SmCoGe2 [Cmcm]
functional: DFT-r2SCAN
density: 8.18 g/cm³
energy above competing phases: -12 meV/atom
states at Fermi level: 0.44 per eV per atom

B4C (boron carbide) [Cm, #8], boron vacancy, Wyckoff position 2a (0.69, 0, 0.81)
functional: DFT-HSE06
remark: further charges may be stable
zero phonon line (electron capture at charge 0): 2.64 eV
relaxation energy (electron capture at charge 0): 0.74 eV
mean phonon energy (electron capture at charge 0): 44 meV
lower bound on the Huang Rhys factor (electron capture at charge 0): 16.8
classical barrier to nonradiative capture (electron capture at charge 0): 1.21 eV
emission peak if radiative (electron capture at charge 0): 1.90 eV

potassium neodymium sulfide KNdS2 [R-3m, #166]
functional: DFT-PBEsol
net magnetic moment: 0.8 μB/atom

RbBiMgTe3 [P21/m]
functional: r²SCAN+rVV10
quadrupole coupling size (Bi): 98.4 MHz
highest NQR line (Bi): 16.4 MHz
field gradient Vzz (Mg): -0.48 ×10²¹ V/m²
field gradient's asymmetry (Mg): 0.92
quadrupole coupling size (Mg): 2.30 MHz
highest NQR line (Mg): 0.617 MHz

Ir-W-Ga compound Ir2WGa [P4/mmm, #123]
functional: DFT-r2SCAN
states at Fermi level with spin-orbit coupling: 0.33 per eV per atom

Ag-Ga compound AgGa6 [P4/mmm, #123], neutral gallium vacancy (8-fold site), 28-atom supercell
functional: DFT-r2SCAN
density of states within about 0.4 eV of the Fermi level: 0.369 states/eV per atom

Zn2Cd5Se2Te5 [R3m, #160]
functional: DFT-PBEsol
formation energy: -0.4 eV/atom

strontium cerium neptunium nitride Sr4Ce3NpN8 [R-3m, #166]
functional: DFT-r2SCAN
effective density of valence states at 300 K: 5.6e+20 per cm³
distance to the next valence band of its spin: 0.00 eV
distance to the valence top of the other spin: 0.97 eV

La2Pt3InSi4 [P-4m2]
functional: DFT-r2SCAN
shear modulus: 58.7 GPa
Young's modulus: 154 GPa
Poisson ratio: 0.31
density: 9.50 g/cm³
hydrostatic bulk modulus: 134 GPa
universal anisotropy index: 0.13

Sc-Pd-Ga compound ScPdGa [P63/mmc, #194]
functional: DFT-r2SCAN
interband ε2 (3 eV): 11
interband ε2 (5 eV): 11

CaCl2(010) deposited on As2Se3(010)
functional: r²SCAN+rVV10 with HSE06 band edges
valence offset (film less substrate): -2.36 eV
conduction offset (film less substrate): 2.72 eV

RbMnPuBr6 [P-31c]
functional: r²SCAN+U+rVV10
electron density of states mass: 9.5 m_e
effective density of conduction states at 300 K: 7.3e+20 per cm³
distance to the next conduction band of its spin: 0.00 eV
hole density of states mass: 20 m_e
effective density of valence states at 300 K: 2.2e+21 per cm³
distance to the next valence band of its spin: 0.15 eV

Ca5Cu2Sn [I4/mcm]
functional: DFT-r2SCAN
formation energy: -0.3 eV/atom

VAgLiKTe4 [I-4, #82], in the unit cell of KNaLiVTe4
functional: DFT-r2SCAN
lowest optical phonon at the zone centre (negative if imaginary): 35.13 cm⁻¹

Sr-Pd-Pt compound Sr8Pd3Pt2 [Cmmm, #65]
functional: DFT-r2SCAN
width of hyperbolic range: 0.00 eV
mean interband ε2 from 800 to 2500 nm: 31

C10H16N2O8 [P-1]
functional: DFT-HSE06
computed least direct gap: 4.43 eV
computed band gap with spin-orbit coupling: 4.43 eV

CuCN2 (copper carbodiimide) [P63/mmc, #194]
functional: PBEsol+SOC
density of states within about 0.2 eV of the Fermi level: 0.721 states/eV per atom

PtGe2 (platinum digermanide) [P-1, #2]
functional: DFT-r2SCAN
absorption of a small sphere in water (400 to 700 nm): 11 μm²/μm³
absorption of a small sphere in water (700 to 1350 nm): 4.8 μm²/μm³

K2Cs2TeO5 [P42/mnm, #136]
functional: DFT-r2SCAN
highest polar longitudinal frequency: 712 cm-1

ordered RhGa0.8Al0.2 [P4/mmm, #123]
functional: DFT-r2SCAN
volume: 13 Å³/atom

Mg3Zn2O5 [I4/mmm], at 3 GPa
functional: PET-OMat-S (machine-learned potential)
volume: 10 Å³/atom

Cs2TlGe3F9 [P1]
functional: DFT-r2SCAN
bulk modulus: 13 GPa

barium magnesium hafnium oxide BaMg2Hf2O7 [I4/mmm, #139]
functional: DFT-r2SCAN
r2SCAN gap without the coupling: 4.19 eV

indium telluride In3Te4 [R-3m, #166], tin-for-indium substitution (site 1 of 2), on 1 of 12 sublattice sites
functional: r²SCAN+D3(BJ)
remark: doubtful
lattice constant c: 41.04 Å